Computed values

r²SCAN with HSE06 band edges predicts that substitutional O on the N site in orthorhombic Mg2GaSbN4 (Pmn2_1) (Wyck. 2a, frac. coords. 0 0.34 0.13) (remark: further charges may be stable) has a unpaired electrons (charge +1) of 0.00 and a unpaired electrons (charge 0) of 1.
r²SCAN+rVV10 with HSE06 band edges gives a vacancy on the Zn sublattice in tetragonal AgZn2InTe4 (I-42m) a unpaired electrons (charge 0) of 0.00, a unpaired electrons (charge -1) of 1 and a unpaired electrons (charge -2) of 0.00.
r²SCAN+rVV10 with HSE06 band edges predicts that substitutional Nb on the Te site in triclinic Te2O3F2 (P-1) (2i site at (0.12, 0.4, 0.22)) has a unpaired electrons (charge +1) of 0.00, a unpaired electrons (charge 0) of 1 and a unpaired electrons (charge -1) of 0.00.
r²SCAN+rVV10 with HSE06 band edges gives a vacancy on the Ta sublattice in sulvanite-type copper tantalum telluride a unpaired electrons (charge +1) of 0.00, a unpaired electrons (charge 0) of 1, a unpaired electrons (charge -1) of 2 and a unpaired electrons (charge -2) of 3.
r²SCAN+rVV10 with HSE06 band edges predicts that S on O's site in C12H10Dy2O16 (P-1) (site 2i at 0.19 0.44 0.43) has a unpaired electrons (charge +2) of 0.00, a unpaired electrons (charge +1) of 1, a unpaired electrons (charge 0) of 0.00 and a unpaired electrons (charge -1) of 1.
r²SCAN with HSE06 band edges predicts that substitutional Ni on the Al site in rock-salt aluminum nitride has a unpaired electrons (charge +1) of 0.00, a unpaired electrons (charge 0) of 1, a unpaired electrons (charge -1) of 2, a unpaired electrons (charge -2) of 1 and a unpaired electrons (charge -3) of 0.00.
r²SCAN with HSE06 band edges gives substitutional La on the Ca site in walstromite (BaCa2Si3O9) (2i site at (0.27, 0.22, 0.49)) (remark: further charges may be stable) a unpaired electrons (charge +1) of 0.00 and a unpaired electrons (charge 0) of 1.
r²SCAN+rVV10 with HSE06 band edges predicts that antisite Au on the Ag sublattice in monoclinic silver tetrachloroaurate (AgAuCl4) (C2/c) has a unpaired electrons (charge +1) of 1 and a unpaired electrons (charge 0) of 0.00.
r²SCAN with HSE06 band edges gives substitutional Cl on the O site in monoclinic CsSm(CO3)2 (C2/c) (crystallographic site 8f, atomic coordinates (0.09, 0.38, 0.1)) a unpaired electrons (charge +1) of 0.00, a unpaired electrons (charge 0) of 1 and a unpaired electrons (charge -1) of 0.00.
r²SCAN with HSE06 band edges gives substitutional Al on the Zr site in monoclinic K2ZrGe2O7 (C2/c) a unpaired electrons (charge +1) of 0.00, a unpaired electrons (charge 0) of 1 and a unpaired electrons (charge -1) of 0.00.
r²SCAN+rVV10 with HSE06 band edges predicts that interstitial H in hexagonal Rb2Se2 (P-62m) (remark: further charges may be stable) has a unpaired electrons (charge 0) of 1 and a unpaired electrons (charge -1) of 0.00.
r²SCAN+rVV10 with HSE06 band edges predicts that substitutional Nb on the Sn site in monoclinic CdSnSbP (Cc) has a unpaired electrons (charge +1) of 0.00 and a unpaired electrons (charge 0) of 1.
r²SCAN with HSE06 band edges gives Li on Zn's site in K3Zn2F7 (I4/mmm) (remark: further charges may be stable) a unpaired electrons (charge 0) of 1 and a unpaired electrons (charge -1) of 0.00.
r²SCAN with HSE06 band edges gives a Li interstitial in orthorhombic lithium triniobate (LiNb3O8) (Cmcm) (remark: further charges may be stable) a unpaired electrons (charge +1) of 0.00 and a unpaired electrons (charge 0) of 1.
r²SCAN with HSE06 band edges gives substitutional B on the In site in bixbyite indium oxide (Ia-3) (24d site (0.28, 0, 0.25)) a unpaired electrons (charge +4) of 0.00, a unpaired electrons (charge +3) of 1, a unpaired electrons (charge +2) of 0.00, a unpaired electrons (charge +1) of 1 and a unpaired electrons (charge 0) of 0.00.
r²SCAN with HSE06 band edges gives substitutional N on the O site in trigonal ScTiSbO6 (P-31c) (remark: further charges may be stable) a unpaired electrons (charge +2) of 1, a unpaired electrons (charge 0) of 1 and a unpaired electrons (charge -1) of 0.00.
r²SCAN with HSE06 band edges gives F on O's site in SrV2O6 (C2/m) (site 4i at 0.32 0 0.85) (remark: The perfect crystal gains by a distortion that a defect or a carrier set off in another calculation, so it is probably unstable at 0 K, and these numbers are for the undistorted form) a unpaired electrons (charge +1) of 0.00 and a unpaired electrons (charge 0) of 1.
r²SCAN with HSE06 band edges predicts that antisite As on the Se sublattice in rhombohedral CdAl4As4Se (R3m) (remark: further charges may be stable) has a unpaired electrons (charge 0) of 1 and a unpaired electrons (charge -1) of 0.00.
r²SCAN with HSE06 band edges predicts that antisite Be on the Si sublattice in chalcopyrite beryllium silicon nitride has a unpaired electrons (charge +1) of 1, a unpaired electrons (charge 0) of 0.00, a unpaired electrons (charge -1) of 1 and a unpaired electrons (charge -2) of 0.00.
r²SCAN with HSE06 band edges gives interstitial Mo in trigonal yttrium oxyfluoride (remark: further charges may be stable) a unpaired electrons (charge +6) of 0.00, a unpaired electrons (charge +5) of 1, a unpaired electrons (charge +4) of 2, a unpaired electrons (charge +3) of 1, a unpaired electrons (charge +2) of 0.00 and a unpaired electrons (charge +1) of 1.
r²SCAN with HSE06 band edges gives substitutional Be on the B site in calcite-type indium borate (remark: further charges may be stable) a unpaired electrons (charge 0) of 1 and a unpaired electrons (charge -1) of 0.00.
r²SCAN+rVV10 with HSE06 band edges gives antisite In on the S sublattice in orthorhombic strontium indium sulfide (SrIn2S4) (Fddd) (32h site at (0.02, -0.0, 0.66)) (remark: further charges may be stable) a unpaired electrons (charge +3) of 0.00, a unpaired electrons (charge +2) of 1, a unpaired electrons (charge +1) of 0.00, a unpaired electrons (charge 0) of 1 and a unpaired electrons (charge -1) of 0.00.
r²SCAN with HSE06 band edges predicts that interstitial Cu in sulvanite Cu3NbS4 (P-43m) has a unpaired electrons (charge +1) of 0.00 and a unpaired electrons (charge 0) of 1.
r²SCAN with HSE06 band edges gives O on S's site in Dy2OS2 (P21/c) (site 4e at 0.18 0.63 0.58) a unpaired electrons (charge +1) of 1 and a unpaired electrons (charge 0) of 0.00.